First-principles data

| compound | space group | method | result |
|---|---|---|---|
| Na3Li(NO3)4 | R32, rhombohedral | r²SCAN | field gradient Vzz (Na) -0.31 ×10²¹ V/m²; field gradient's asymmetry (Na) 0.68; quadrupole coupling size (Na) 0.791 MHz; highest NQR line (Na) 0.425 MHz; field gradient Vzz (Li) -0.029 ×10²¹ V/m²; field gradient's asymmetry (Li) 0.00 |
| PtSiP | Pbca, orthorhombic | r²SCAN | field gradient Vzz (Si) 6.43 ×10²¹ V/m²; field gradient's asymmetry (Si) 0.57; field gradient Vzz (P) 3.09 ×10²¹ V/m²; field gradient's asymmetry (P) 0.94 |
| BeCdGe2P4 | I-4 | r²SCAN | field gradient Vzz (Be) 0.099 ×10²¹ V/m²; field gradient's asymmetry (Be) 0.00; quadrupole coupling size (Be) 0.126 MHz; highest NQR line (Be) 0.063 MHz; field gradient Vzz (Cd) -0.25 ×10²¹ V/m²; field gradient's asymmetry (Cd) 0.00 |
| Fr2MoF6 | I4/mmm, tetragonal | r2SCAN+U | field gradient Vzz (Fr) 2.88 ×10²¹ V/m²; field gradient's asymmetry (Fr) 0.00; field gradient Vzz (Mo) -15.5 ×10²¹ V/m²; field gradient's asymmetry (Mo) 0.00; quadrupole coupling size (Mo) 8.25 MHz; highest NQR line (Mo) 2.47 MHz |